ZrNbAg in P4/nmm, tetragonal / r²SCAN / perceptual lightness L* 81 / a* value -2 / b* value 2 / colour coordinate C* (CIELAB) 3